DFT results

Formula	Space group	System	Method	Result
TiW₂AlC₂(101̄0)	P6₃/mmc	terminated by 0.5 Al (out of TiAl) over W (out of WC), C (out of WC), TiAl₀.₅ (out of TiAl) and WC	r2SCAN	perpendicular relaxation of the outermost aluminum atoms away from the slab's central plane -0.14 Å
cubic BaTiO₃(100)	Pm3̄m	terminated by half a plane of TiO₂ over BaO	r2SCAN	perpendicular relaxation of the outermost titanium atoms away from the slab's central plane 0.03 Å
Cd₂OS(101)	I4̄2d	terminated by half a plane of Cd over S	r2SCAN	perpendicular relaxation of the outermost cadmium atoms away from the slab's central plane -0.62 Å
Ag₂GeS₃(010)	Cmc2₁	terminated by Ag₂S over Ge	r2SCAN	perpendicular relaxation of the outermost silver atoms away from the slab's central plane -0.82 Å; perpendicular relaxation of the outermost sulfur atoms away from the slab's central plane 0.07 Å
MnTaO4	P2/c	(11-1) surface, ending in O over O, O and MnTa	r²SCAN+U	perpendicular relaxation of the outermost oxygen atoms away from the slab's central plane -0.04 Å
inverse spinel MgGa₂O₄(001)	P4₁22	terminated by half a plane of Ga over MgGaO₄	r2SCAN	perpendicular relaxation of the outermost gallium atoms away from the slab's central plane -1.19 Å
AlV₂O₄(110)	I4₁/amd	terminated by half a plane of Al over V₂O₄	r2SCAN	perpendicular relaxation of the outermost aluminum atoms away from the slab's central plane 0.04 Å
Ba₃NbP₃O(001)	Pnma	terminated by Ba₃P over 2 P	r²SCAN+rVV10	perpendicular relaxation of the outermost phosphorus atoms away from the slab's central plane 0.03 Å
SrHg₂(101)	Imma	terminated by 2 Hg over Sr	r2SCAN	perpendicular relaxation of the outermost mercury atoms away from the slab's central plane 0.01 Å
Te	R-3	(11-20) surface, ending in Te over Te and Te	r²SCAN+rVV10	perpendicular relaxation of the outermost tellurium atoms away from the slab's central plane -0.52 Å
AuIn₄S₃(001)	Pmmn	terminated by In over Au	r²SCAN+rVV10	perpendicular relaxation of the outermost indium atoms away from the slab's central plane -0.74 Å